DFT results

- Lu5GaS9 (P-1), S on Ga's site: HSE06 (remark: further charges may be stable) transition level ε(+/3+) measured from the VBM 0.39 eV, transition level ε(+/3+) measured down from the CBM 2.36 eV, transition level ε(0/+) measured from the VBM 1.15 eV, transition level ε(0/+) measured down from the CBM 1.61 eV, transition level ε(-/0) measured from the VBM 1.31 eV, transition level ε(-/0) measured down from the CBM 1.44 eV
- Cu2CdGeTe2Se2 (C2, monoclinic), substitutional Er on the Cd site: r2SCAN+rVV10 with HSE06 band edges (remark: 4f levels left out) transition level ε(0/+) measured from the VBM 0.78 eV, transition level ε(0/+) measured down from the CBM 0.01 eV